According to r²SCAN+rVV10 with HSE06 band edges, an AlAs(110) [F-43m]/HfO2(110) [Fm-3m] junction has a valence offset (film less substrate) of 3.18 eV and a conduction offset (film less substrate) of -0.27 eV. According to r²SCAN+DMFT at 600 K with a fixed double counting, NiPd6TlH2 (P4/mmm, tetragonal) (double counting: fixed, bands: r2scan, kelvin: 600) has a magnetic ions' share of the states at the poorer edge of the gap by DMFT, taken as 0 if there is no gap or a wide band sets it of 0.00 %. At the HSE06 hybrid DFT level, ErNbN2 (P63/mmc, hexagonal) (remark: 4f levels left out) shows a calculated band gap of 0.48 eV. According to r2SCAN meta-GGA, Sc3Rh2Pd (P4/mmm, tetragonal) has a volume of 17.0 Å³ per atom. At the r2SCAN meta-GGA level, Cr (Im-3m) (remark: The state that began with all its spins parallel has lost its moments, and lies 260 meV per spin above this order in r2SCAN, which is far less than parallel spins do in the model. So its spins don't follow the model, and none of these values can be relied on; may be wrong, to judge by measurements) shows a Neel temperature of 3590 K, a mean field temperature of 4860 K, a Curie Weiss temperature of -7480 K, a magnon bandwidth of 932 meV and a fastest magnon speed of 240 km/s. In experiments on Cr (Im-3m), the Néel temperature is 312 K (α, bcc, spin-density wave). According to r2SCAN meta-GGA, Zr3Co2Ga4 (C2/m, monoclinic) has an electrons per atom (filled shells, Ga 4p) of 2.4 and a band centre from the Fermi level (filled shells, Ga 4p) of -2.70 eV. According to vdW-DF2, Fe2CoPt (I4/mmm, tetragonal) has a density of states within about 0.2 eV of the Fermi level of 1.131 states/eV per atom, a mean Fermi velocity of 2.904 10⁵ m/s, a spin polarisation near the Fermi level of -66.62 % and a largest spin moment on one atom of 2.736 μB. According to MS2, IrAg3 (Pm-3m, cubic) (remark: doubtful) has a density of states within about 0.2 eV of the Fermi level of 0.762 states/eV per atom and a mean Fermi velocity of 4.344 10⁵ m/s.